r2SCAN with HSE06 band edges predicts that a neodymium substitutional on lanthanum in Ag3LaP2S8 (C2/c) (under the most favorable growth conditions for the defect) has a formation energy (E_F = E_g/2) of -0.06 eV. r2SCAN+rVV10 with HSE06 band edges predicts that a silicon self-interstitial in SiSe2 (I-42d) (under the most favorable growth conditions for the defect) has a formation energy (E_F = E_g/2) of 2.98 eV. r2SCAN with HSE06 band edges gives a cobalt substitutional on carbon in β-SiC (under the most favorable growth conditions for the defect) (remark: further charges may be stable) a formation energy (E_F = E_g/2) of 4.35 eV. r2SCAN with HSE06 band edges gives a chlorine substitutional on oxygen in SnHf3O8 (P2) (2e (0.23, 0.92, 0.33), under optimal growth conditions for forming this defect) (remark: further charges may be stable) a formation energy (E_F = E_g/2) of 1.67 eV. r2SCAN with HSE06 band edges predicts that a silicon substitutional on gallium in tetragonal GaAgS2 (under the most favorable growth conditions for the defect) has a formation energy (E_F = E_g/2) of 0.36 eV. r2SCAN with HSE06 band edges gives a vacant oxygen site in AlZn2O2N (Cmc21) (assuming phase equilibrium with the bulk decomposition products) (remark: further charges may be stable) a formation energy (E_F = E_g/2) of 1.63 eV. r2SCAN with HSE06 band edges predicts that a fluorine substitutional on oxygen in HfBaSi3O9 (P-6c2) (12l site at (0.09, 0.41, 0.12), under the defect's most favorable growth conditions) has a formation energy (E_F = E_g/2) of 0.19 eV. r2SCAN with HSE06 band edges gives a magnesium substitutional on copper in SnHgCu2SeS3 (Cm) (under the most favorable growth conditions for the defect) (remark: further charges may be stable) a formation energy (E_F = E_g/2) of 0.22 eV.